When KBaFe2Cl8 (space group No. 2) is calculated with r²SCAN+U+rVV10, the distance to the convex hull is 75 meV atom⁻¹, the N(E_F) is 0.70 per eV per atom, the Sommerfeld parameter γ from the bare DOS at E_F is 19.8 mJ/(mol K²) and the mass density is 2.77 g/cc.
When MnPdRhSe4 (space group No. 8) is calculated with r2SCAN, the distance to the convex hull is 85 meV atom⁻¹, the cohesive energy (E_coh) is 3.79 eV/atom, the N(E_F) is 0.31 per eV per atom, the Sommerfeld parameter γ from the bare DOS at E_F is 5.11 mJ/(mol K²) and the mass density is 6.90 g/cc.
When KGaSnTe3 (space group No. 63) is calculated with r²SCAN+rVV10, the distance to the convex hull is 33 meV atom⁻¹, the cohesive energy (E_coh) is 3.11 eV/atom, the N(E_F) is 0.05 per eV per atom, the Sommerfeld parameter γ from the bare DOS at E_F is 0.78 mJ/(mol K²), the mass density is 5.06 g/cc and the ΔH_f (incl. SOC) is -0.611 eV/atom.
We ran r²SCAN+U on RbMg4Mn6O15 (space group Im-3m) and found that its distance to the convex hull is 0.0 meV atom⁻¹, its N(E_F) is 0.04 per eV per atom, its Sommerfeld parameter γ from the bare DOS at E_F is 2.9 mJ/(mol K²) and its mass density is 4.39 g/cc.
When SrScAs (space group No. 139) is calculated with r²SCAN+rVV10, the distance to the convex hull is 40 meV atom⁻¹, the cohesive energy (E_coh) is 4.17 eV/atom, the N(E_F) is 0.54 per eV per atom, the Sommerfeld parameter γ from the bare DOS at E_F is 3.81 mJ/(mol K²) and the mass density is 4.43 g/cc.
When PdAg2Au3 (space group No. 11) is calculated with r2SCAN, the distance to the convex hull is 1 meV atom⁻¹, the cohesive energy (E_coh) is 3.46 eV/atom, the N(E_F) is 0.28 per eV per atom, the Sommerfeld parameter γ from the bare DOS at E_F is 4.02 mJ/(mol K²), the mass density is 14.92 g/cc and the ΔH_f (incl. SOC) is -0.107 eV/atom.
We ran r2SCAN on Zr3Fe5P4 (space group No. 6) and found that its distance to the convex hull is 70 meV atom⁻¹, its cohesive energy (E_coh) is 5.31 eV/atom, its N(E_F) is 0.43 per eV per atom, its Sommerfeld parameter γ from the bare DOS at E_F is 12.0 mJ/(mol K²) and its mass density is 6.83 g/cc.
When SrPd3As2 (space group C2/m) is calculated with r2SCAN, the distance to the convex hull is 0.0 meV atom⁻¹, the cohesive energy (E_coh) is 4.09 eV/atom, the N(E_F) is 0.44 per eV per atom, the Sommerfeld parameter γ from the bare DOS at E_F is 6.18 mJ/(mol K²) and the mass density is 8.18 g/cc.
When Tm3Fe2Ge3 (space group No. 63) is calculated with r2SCAN, the distance to the convex hull is 50 meV atom⁻¹, the N(E_F) is 0.46 per eV per atom, the Sommerfeld parameter γ from the bare DOS at E_F is 8.64 mJ/(mol K²), the mass density is 9.22 g/cc and the total magnetization excluding 4f moments is 0.37 μB per formula unit.
We ran r2SCAN on Nb2RuAu (space group No. 123) and found that its distance to the convex hull is 49 meV atom⁻¹, its cohesive energy (E_coh) is 5.84 eV/atom, its N(E_F) is 0.69 per eV per atom, its Sommerfeld parameter γ from the bare DOS at E_F is 6.48 mJ/(mol K²), its mass density is 12.32 g/cc and its ΔH_f (incl. SOC) is -0.227 eV/atom.
We ran r²SCAN+rVV10 on InZrS2 (space group No. 156) and found that its distance to the convex hull is 49 meV atom⁻¹, its cohesive energy (E_coh) is 5.00 eV/atom, its N(E_F) is 0.47 per eV per atom, its Sommerfeld parameter γ from the bare DOS at E_F is 4.40 mJ/(mol K²) and its mass density is 4.71 g/cc.
When Ba6Si2I3Cl (space group C2/m) is calculated with r²SCAN+rVV10, the distance to the convex hull is 42 meV atom⁻¹, the cohesive energy (E_coh) is 3.79 eV/atom, the N(E_F) is 0.12 per eV per atom, the Sommerfeld parameter γ from the bare DOS at E_F is 3.4 mJ/(mol K²), the mass density is 4.34 g/cc and the ΔH_f (incl. SOC) is -1.398 eV/atom.
We ran r²SCAN+U on V3O5F (space group P21) and found that its distance to the convex hull is 11 meV atom⁻¹, its N(E_F) is 0.03 per eV per atom, its Sommerfeld parameter γ from the bare DOS at E_F is 0.63 mJ/(mol K²) and its mass density is 4.54 g/cc.
When LaCuPO (space group P4/nmm) is calculated with r2SCAN, the distance to the convex hull is 30 meV atom⁻¹, the cohesive energy (E_coh) is 5.47 eV/atom, the N(E_F) is 0.36 per eV per atom, the Sommerfeld parameter γ from the bare DOS at E_F is 3.40 mJ/(mol K²) and the mass density is 6.06 g/cc.
When Ca2CuAu4Si3 (space group No. 115) is calculated with r2SCAN, the distance to the convex hull is 41 meV atom⁻¹, the cohesive energy (E_coh) is 4.06 eV/atom, the N(E_F) is 0.30 per eV per atom, the Sommerfeld parameter γ from the bare DOS at E_F is 7.0 mJ/(mol K²), the mass density is 8.94 g/cc and the ΔH_f (incl. SOC) is -0.509 eV/atom.
We ran r2SCAN on AgAu3Al2 (space group No. 12) and found that its distance to the convex hull is 72 meV atom⁻¹, its cohesive energy (E_coh) is 3.62 eV/atom, its N(E_F) is 0.27 per eV per atom, its Sommerfeld parameter γ from the bare DOS at E_F is 3.84 mJ/(mol K²), its mass density is 12.21 g/cc and its ΔH_f (incl. SOC) is -0.248 eV/atom.
When MnFe2Rh3 (space group No. 123) is calculated with r2SCAN, the distance to the convex hull is 0.0 meV atom⁻¹, the cohesive energy (E_coh) is 5.14 eV/atom, the N(E_F) is 0.22 per eV per atom, the Sommerfeld parameter γ from the bare DOS at E_F is 3.18 mJ/(mol K²) and the mass density is 9.58 g/cc.
When Cu3Sn4 (space group No. 166) is calculated with r2SCAN, the distance to the convex hull is 57 meV atom⁻¹, the cohesive energy (E_coh) is 3.47 eV/atom, the N(E_F) is 0.33 per eV per atom, the Sommerfeld parameter γ from the bare DOS at E_F is 5.53 mJ/(mol K²), the mass density is 7.87 g/cc and the ΔH_f (incl. SOC) is 0.060 eV/atom.
When CuMg14MnO16 (space group No. 123) is calculated with r²SCAN+U, the distance to the convex hull is 38 meV atom⁻¹, the N(E_F) is 0.06 per eV per atom, the Sommerfeld parameter γ from the bare DOS at E_F is 4.8 mJ/(mol K²) and the mass density is 3.94 g/cc.
We ran r2SCAN on V3SnC2 (space group No. 194) and found that its distance to the convex hull is 76 meV atom⁻¹, its cohesive energy (E_coh) is 5.86 eV/atom, its N(E_F) is 0.62 per eV per atom, its Sommerfeld parameter γ from the bare DOS at E_F is 8.70 mJ/(mol K²), its mass density is 6.88 g/cc and its ΔH_f (incl. SOC) is -0.441 eV/atom.
When Au6ZnSn (space group No. 12) is calculated with r2SCAN, the distance to the convex hull is 62 meV atom⁻¹, the cohesive energy (E_coh) is 3.20 eV/atom, the N(E_F) is 0.36 per eV per atom, the Sommerfeld parameter γ from the bare DOS at E_F is 6.80 mJ/(mol K²), the mass density is 15.45 g/cc and the ΔH_f (incl. SOC) is -0.042 eV/atom.
We ran r2SCAN on LaRu2SiAs (space group No. 107) and found that its distance to the convex hull is 58 meV atom⁻¹, its cohesive energy (E_coh) is 5.75 eV/atom, its N(E_F) is 0.45 per eV per atom, its Sommerfeld parameter γ from the bare DOS at E_F is 5.35 mJ/(mol K²) and its mass density is 8.10 g/cc.
When ScAu6Si2 (space group No. 123) is calculated with r2SCAN, the distance to the convex hull is 76 meV atom⁻¹, the cohesive energy (E_coh) is 4.02 eV/atom, the N(E_F) is 0.31 per eV per atom, the Sommerfeld parameter γ from the bare DOS at E_F is 6.48 mJ/(mol K²), the mass density is 13.5 g/cc and the ΔH_f (incl. SOC) is -0.266 eV/atom.
When Li2AmO3 (space group No. 65) is calculated with r2SCAN, the distance to the convex hull is 14 meV atom⁻¹, the cohesive energy (E_coh) is 4.85 eV/atom, the N(E_F) is 0.28 per eV per atom, the Sommerfeld parameter γ from the bare DOS at E_F is 3.90 mJ/(mol K²), the mass density is 6.92 g/cc and the ΔH_f (incl. SOC) is -2.586 eV/atom.
When Sc3Ag4Ga2 (space group C2/m) is calculated with r2SCAN, the distance to the convex hull is 67 meV atom⁻¹, the cohesive energy (E_coh) is 3.59 eV/atom, the N(E_F) is 0.59 per eV per atom, the Sommerfeld parameter γ from the bare DOS at E_F is 12.42 mJ/(mol K²) and the mass density is 6.98 g/cc.
When Ti6VSb (space group No. 38) is calculated with r2SCAN, the distance to the convex hull is 53 meV atom⁻¹, the cohesive energy (E_coh) is 4.59 eV/atom, the N(E_F) is 0.83 per eV per atom, the Sommerfeld parameter γ from the bare DOS at E_F is 15.68 mJ/(mol K²), the mass density is 5.45 g/cc and the ΔH_f (incl. SOC) is -0.171 eV/atom.
When Ba5AuIn4 (space group No. 123) is calculated with r2SCAN, the distance to the convex hull is 63 meV atom⁻¹, the cohesive energy (E_coh) is 2.88 eV/atom, the N(E_F) is 0.68 per eV per atom, the Sommerfeld parameter γ from the bare DOS at E_F is 16.1 mJ/(mol K²), the mass density is 6.00 g/cc and the ΔH_f (incl. SOC) is -0.559 eV/atom.
When Ca2NiIr3Sb4 (space group No. 115) is calculated with r2SCAN, the distance to the convex hull is 84 meV atom⁻¹, the cohesive energy (E_coh) is 4.56 eV/atom, the N(E_F) is 0.51 per eV per atom, the Sommerfeld parameter γ from the bare DOS at E_F is 12.0 mJ/(mol K²), the mass density is 9.40 g/cc and the ΔH_f (incl. SOC) is -0.506 eV/atom.
We ran r2SCAN on ScCrCo2Sb2 (space group Pmn21) and found that its distance to the convex hull is 90 meV atom⁻¹, its cohesive energy (E_coh) is 4.01 eV/atom, its N(E_F) is 0.48 per eV per atom, its Sommerfeld parameter γ from the bare DOS at E_F is 6.78 mJ/(mol K²), its mass density is 7.13 g/cc and its ΔH_f (incl. SOC) is -0.330 eV/atom.
We ran r2SCAN on Ba2Au3Al4Sn (space group No. 115) and found that its distance to the convex hull is 72 meV atom⁻¹, its cohesive energy (E_coh) is 3.79 eV/atom, its N(E_F) is 0.48 per eV per atom, its Sommerfeld parameter γ from the bare DOS at E_F is 11.4 mJ/(mol K²), its mass density is 7.75 g/cc and its ΔH_f (incl. SOC) is -0.611 eV/atom.
We ran r2SCAN on Nb3MoGa2C2 (space group No. 156) and found that its distance to the convex hull is 40 meV atom⁻¹, its cohesive energy (E_coh) is 6.22 eV/atom, its N(E_F) is 0.40 per eV per atom, its Sommerfeld parameter γ from the bare DOS at E_F is 7.60 mJ/(mol K²) and its mass density is 7.91 g/cc.
When Heusler ScCu2In (space group No. 225) is calculated with r2SCAN, the distance to the convex hull is 9 meV atom⁻¹, the cohesive energy (E_coh) is 3.91 eV/atom, the N(E_F) is 0.36 per eV per atom, the Sommerfeld parameter γ from the bare DOS at E_F is 3.36 mJ/(mol K²) and the mass density is 7.40 g/cc.